Computed values

Task: estimate the rVV10 result for hexagonal InPS$_2$ (P-6m2, hexagonal).
Answer: volume of the conventional unit cell (4 atoms) 87.57 Å³

Task: estimate the r²SCAN result for tetragonal Dy$_2$RhAg intermetallic (P4/mmm, tetragonal).
Answer: unit-cell volume 86.36 Å³ and number of formula units Z 1

Q: What does r²SCAN give for hexagonal Fe$_6$SiAs$_2$ (P-62m, hexagonal)?
A: The volume of the conventional unit cell (Z = 1) is 113.2 Å³.

Q: What does GGA-PBE give for tetragonal calcium indium selenide (CaIn$_2$Se$_4$) (I-42m, tetragonal)?
A: The cell volume is 460.8 Å³ and the number of formula units Z is 2.

Task: estimate the r2SCAN+D3(BJ) result for In3PAsSb (Cm).
Answer: cell volume 349.7 Å³ and number of atoms in the cell 12

Task: estimate the PET-MAD-S 1.6 (machine-learned potential) result for tetragonal BaYSe$_2$F (P4/mmm, tetragonal).
Answer: unit cell volume (Z = 1) 136.8 Å³

Q: What does r²SCAN give for orthorhombic zirconium cobalt palladium germanide (Zr$_3$CoPd$_2$Ge$_3$) (Amm2, orthorhombic)?
A: The unit-cell volume (18 atoms) is 298.0 Å³.

Task: estimate the DFT-LDA result for rhombohedral Cd$_6$Co intermetallic (R-3, rhombohedral).
Answer: unit cell volume (hexagonal axes) 374.7 Å³ and number of atoms in the cell 21

Task: estimate the SevenNet-0 (machine-learned potential) result for rock-salt ScP (Fm-3m, cubic).
Answer: volume of the unit cell (Z = 4) 150.7 Å³

Q: What does r2SCAN+rVV10 give for C2H3As (Cmc21)?
A: The unit cell volume (Z = 4) is 325.4 Å³.

Task: estimate the r²SCAN result for hexagonal praseodymium manganese copper arsenide (Pr$_2$Mn$_3$Cu$_9$As$_7$) (P-6, hexagonal).
Answer: conventional cell volume 338.7 Å³ and number of formula units Z 1

Q: What does r²SCAN give for orthorhombic yttrium titanium nitride (YTiN) (Cmm2, orthorhombic)?
A: The unit cell volume (Z = 52) is 2557 Å³.

Task: estimate the PET-OMAD-S (machine-learned potential) result for tetragonal ScHf$_2$Ir$_3$ intermetallic (P4/mmm, tetragonal).
Answer: cell volume (Z = 1) 101.0 Å³

Task: estimate the DFT-LDA result for L10 NiFe.
Answer: unit-cell volume (2 atoms) 20.65 Å³

Q: What does r²SCAN give for B2 KBr?
A: The conventional cell volume is 62.84 Å³ and the number of atoms in the cell is 2.

Q: What does r²SCAN give for orthorhombic Ni$_3$GeS$_4$ (Pmm2, orthorhombic)?
A: The cell volume is 132.9 Å³ and the number of atoms in the cell is 8.